Simulation summary

r2SCAN gives Hf2TiNi4Si4 (Immm) a real part of the dielectric constant at a wavelength of 633 nm of 4.4 and an imaginary part of the relative permittivity at 633 nm of 20. r²SCAN+rVV10 predicts that La2Pt2Bi (No. 127) has a real part of the dielectric constant at a wavelength of 633 nm of -1.2 and an imaginary part of the relative permittivity at 633 nm of 15. r2SCAN predicts that Ti4PtC2 (No. 63) has a real part of the dielectric constant at a wavelength of 633 nm of 2.2 and an imaginary part of the relative permittivity at 633 nm of 15. r2SCAN gives Li5Pd6Ge (No. 65) a real part of the dielectric constant at a wavelength of 633 nm of -9.6 and an imaginary part of the relative permittivity at 633 nm of 15. r2SCAN gives LaIr2SnGe (No. 129) a real part of the dielectric constant at a wavelength of 633 nm of -0.66 and an imaginary part of the relative permittivity at 633 nm of 16. r2SCAN predicts that La2Zn7Sn (No. 115) has a real part of the dielectric constant at a wavelength of 633 nm of -2.0 and an imaginary part of the relative permittivity at 633 nm of 22. r2SCAN predicts that ScCoAl2 (No. 63) has a real part of the dielectric constant at a wavelength of 633 nm of 1.4 and an imaginary part of the relative permittivity at 633 nm of 20. r2SCAN gives ScHf3 (No. 44) a real part of the dielectric constant at a wavelength of 633 nm of 6.9 and an imaginary part of the relative permittivity at 633 nm of 20. r2SCAN predicts that SrAu5Si2 (No. 71) has a real part of the dielectric constant at a wavelength of 633 nm of -5.7 and an imaginary part of the relative permittivity at 633 nm of 18. r²SCAN+rVV10 predicts that PtRh2Te6 (P-31m) has a real part of the dielectric constant at a wavelength of 633 nm of -0.28 and an imaginary part of the relative permittivity at 633 nm of 22. r2SCAN predicts that ZrMn3Rh4 (No. 229) has a real part of the dielectric constant at a wavelength of 633 nm of 2.8 and an imaginary part of the relative permittivity at 633 nm of 19. r2SCAN gives YMnGe (Pnma) a real part of the dielectric constant at a wavelength of 633 nm of 5.7 and an imaginary part of the relative permittivity at 633 nm of 18. r2SCAN gives Sc3AgZn2 (No. 123) a real part of the dielectric constant at a wavelength of 633 nm of -0.56 and an imaginary part of the relative permittivity at 633 nm of 14. r2SCAN gives YHf2N3 (No. 164) a real part of the dielectric constant at a wavelength of 633 nm of -9.2 and an imaginary part of the relative permittivity at 633 nm of 1.3. r2SCAN gives LaNi2RuB (P4/mmm) a real part of the dielectric constant at a wavelength of 633 nm of 13 and an imaginary part of the relative permittivity at 633 nm of 24. r2SCAN gives WMoBeB (No. 38) a real part of the dielectric constant at a wavelength of 633 nm of 2.8 and an imaginary part of the relative permittivity at 633 nm of 17. r2SCAN predicts that YRhAs (No. 62) has a real part of the dielectric constant at a wavelength of 633 nm of 7.2 and an imaginary part of the relative permittivity at 633 nm of 15. r2SCAN predicts that UNiGa (No. 189) has a real part of the dielectric constant at a wavelength of 633 nm of 2.9 and an imaginary part of the relative permittivity at 633 nm of 28. r2SCAN gives Ba2Ag4InGe3 (No. 115) a real part of the dielectric constant at a wavelength of 633 nm of -6.0 and an imaginary part of the relative permittivity at 633 nm of 8.8. r2SCAN predicts that Rh2Ir (No. 164) has a real part of the dielectric constant at a wavelength of 633 nm of -34 and an imaginary part of the relative permittivity at 633 nm of 37. r2SCAN gives Ca3Mg7Zn4 (No. 12) a real part of the dielectric constant at a wavelength of 633 nm of -17 and an imaginary part of the relative permittivity at 633 nm of 9.8. r2SCAN gives ordered YbIn1.5Ga0.5 (No. 156) a real part of the dielectric constant at a wavelength of 633 nm of 26 and an imaginary part of the relative permittivity at 633 nm of 42. r2SCAN gives HfPdAg (No. 107) a real part of the dielectric constant at a wavelength of 633 nm of 11 and an imaginary part of the relative permittivity at 633 nm of 13. r2SCAN gives Hf2NbTe (No. 123) a real part of the dielectric constant at a wavelength of 633 nm of -2.4 and an imaginary part of the relative permittivity at 633 nm of 23.